First-principles data

| Formula | Space group | Functional | E_above_hull [meV/atom] | Cohesion energy [eV/atom] | Density ρ [g/cm^3] |
|---|---|---|---|---|---|
| SrMoON₂ | P1 | r2SCAN | 0.0 | 5.45 | 5.78 |
| PuHIBr | R3m | r2SCAN+rVV10 | 3 | 3.62 | 7.33 |